{"compound": "KUVO6", "space_group": "P21/c", "method": "r2SCAN", "principal component of the electric field gradient at the potassium site [×10²¹ V/m²]": -1.73, "asymmetry parameter η of the K EFG tensor": 0.71, "magnitude of CQ(K) [MHz]": 2.52, "position of the highest-frequency peak in the potassium NQR spectrum [MHz]": 1.36, "principal component of the electric field gradient at the uranium site [×10²¹ V/m²]": 90.5, "asymmetry parameter η of the U EFG tensor": 0.25}
{"compound": "AgAu2Te4", "space_group": "I41/a", "method": "r2SCAN+rVV10", "principal component of the electric field gradient at the silver site [×10²¹ V/m²]": 7.33, "asymmetry parameter η of the Ag EFG tensor": 0.00, "principal component of the electric field gradient at the tellurium site [×10²¹ V/m²]": -25.7, "asymmetry parameter η of the Te EFG tensor": 0.82}
{"compound": "Sr3Rh7Zn2", "space_group": "R-3m, no. 166", "method": "r2SCAN", "principal component of the electric field gradient at the zinc site [×10²¹ V/m²]": -8.07, "asymmetry parameter η of the Zn EFG tensor": 0.00, "magnitude of CQ(Zn) [MHz]": 23.8, "position of the highest-frequency peak in the zinc NQR spectrum [MHz]": 7.14}
{"compound": "Rb2PbCl6", "space_group": "Fm-3m, no. 225", "method": "r2SCAN+rVV10", "principal component of the electric field gradient at the rubidium site [×10²¹ V/m²]": 0.00, "principal component of the electric field gradient at the lead site [×10²¹ V/m²]": 0.00, "principal component of the electric field gradient at the chlorine site [×10²¹ V/m²]": 17.2, "asymmetry parameter η of the Cl EFG tensor": 0.00, "magnitude of CQ(Cl) [MHz]": 34.0, "position of the highest-frequency peak in the chlorine NQR spectrum [MHz]": 17.0}
{"compound": "FeNi2", "space_group": "C2/m, no. 12", "method": "r2SCAN", "principal component of the electric field gradient at the iron site [×10²¹ V/m²]": 0.80, "asymmetry parameter η of the Fe EFG tensor": 0.78}
{"compound": "KPuSnCl6", "space_group": "P42nm", "method": "r2SCAN+U", "principal component of the electric field gradient at the potassium site [×10²¹ V/m²]": 0.64, "asymmetry parameter η of the K EFG tensor": 0.31, "magnitude of CQ(K) [MHz]": 0.940, "position of the highest-frequency peak in the potassium NQR spectrum [MHz]": 0.477, "principal component of the electric field gradient at the tin site [×10²¹ V/m²]": -1.67, "asymmetry parameter η of the Sn EFG tensor": 0.15}
{"compound": "Pd4CuAs2", "space_group": "P4/mmm, no. 123", "method": "r2SCAN", "principal component of the electric field gradient at the copper site [×10²¹ V/m²]": -1.41, "asymmetry parameter η of the Cu EFG tensor": 0.00, "magnitude of CQ(Cu) [MHz]": 7.52, "position of the highest-frequency peak in the copper NQR spectrum [MHz]": 3.76}
{"compound": "Sr4CuRu3O12", "space_group": "I4/mmm, no. 139", "method": "r2SCAN+U", "principal component of the electric field gradient at the strontium site [×10²¹ V/m²]": -1.87, "asymmetry parameter η of the Sr EFG tensor": 0.60, "magnitude of CQ(Sr) [MHz]": 13.8, "position of the highest-frequency peak in the strontium NQR spectrum [MHz]": 2.23, "principal component of the electric field gradient at the copper site [×10²¹ V/m²]": 27.3, "asymmetry parameter η of the Cu EFG tensor": 0.00}
{"compound": "BaLaFe2O6", "space_group": "P4/mmm, no. 123", "method": "r2SCAN+U", "principal component of the electric field gradient at the barium site [×10²¹ V/m²]": 2.82, "asymmetry parameter η of the Ba EFG tensor": 0.00, "magnitude of CQ(Ba) [MHz]": 16.1, "position of the highest-frequency peak in the barium NQR spectrum [MHz]": 8.03, "principal component of the electric field gradient at the lanthanum site [×10²¹ V/m²]": -1.14, "asymmetry parameter η of the La EFG tensor": 0.00}
{"compound": "TaVNiIr", "space_group": "Pmmm, no. 47", "method": "r2SCAN", "principal component of the electric field gradient at the vanadium site [×10²¹ V/m²]": -1.92}
{"compound": "NaGaPo2", "space_group": "I4/mcm, no. 140", "method": "r2SCAN+rVV10", "principal component of the electric field gradient at the polonium site [×10²¹ V/m²]": -80.5, "asymmetry parameter η of the Po EFG tensor": 0.32}
{"compound": "Y3MgRu", "space_group": "Fmmm, no. 69", "method": "r2SCAN", "principal component of the electric field gradient at the magnesium site [×10²¹ V/m²]": -0.45, "asymmetry parameter η of the Mg EFG tensor": 0.31, "magnitude of CQ(Mg) [MHz]": 2.17, "position of the highest-frequency peak in the magnesium NQR spectrum [MHz]": 0.638, "principal component of the electric field gradient at the ruthenium site [×10²¹ V/m²]": 11.0, "asymmetry parameter η of the Ru EFG tensor": 0.80}
{"compound": "NaPt2Ga2", "space_group": "P4/mbm, no. 127", "method": "r2SCAN", "principal component of the electric field gradient at the sodium site [×10²¹ V/m²]": 1.97, "asymmetry parameter η of the Na EFG tensor": 0.00, "magnitude of CQ(Na) [MHz]": 4.96, "position of the highest-frequency peak in the sodium NQR spectrum [MHz]": 2.48, "principal component of the electric field gradient at the gallium site [×10²¹ V/m²]": -3.74, "asymmetry parameter η of the Ga EFG tensor": 0.04}
{"compound": "K2VP2S7", "space_group": "C2/m, no. 12", "method": "r2SCAN+rVV10", "principal component of the electric field gradient at the potassium site [×10²¹ V/m²]": 0.43, "asymmetry parameter η of the K EFG tensor": 0.15, "magnitude of CQ(K) [MHz]": 0.620, "position of the highest-frequency peak in the potassium NQR spectrum [MHz]": 0.311, "principal component of the electric field gradient at the vanadium site [×10²¹ V/m²]": -5.23, "asymmetry parameter η of the V EFG tensor": 0.91}
{"compound": "BaMg2PtGa", "space_group": "P4/mmm, no. 123", "method": "r2SCAN", "principal component of the electric field gradient at the magnesium site [×10²¹ V/m²]": -4.57, "magnitude of CQ(Mg) [MHz]": 22.0, "position of the highest-frequency peak in the magnesium NQR spectrum [MHz]": 6.46, "principal component of the electric field gradient at the gallium site [×10²¹ V/m²]": -18.6}
{"compound": "Y3RuPt2In2Sn", "space_group": "Amm2, no. 38", "method": "r2SCAN", "principal component of the electric field gradient at the ruthenium site [×10²¹ V/m²]": 13.1, "magnitude of CQ(Ru) [MHz]": 146, "position of the highest-frequency peak in the ruthenium NQR spectrum [MHz]": 43.8, "principal component of the electric field gradient at the indium site [×10²¹ V/m²]": 4.21, "asymmetry parameter η of the In EFG tensor": 0.55}